DFT results

We ran r2SCAN+rVV10 with HSE06 band edges on NaI(100) [Fm-3m]/La2SiO5(010) [P2_1/c] and found that its valence band offset (NaI relative to La2SiO5) is 1.73 eV and its conduction band offset (NaI relative to La2SiO5) is -0.04 eV.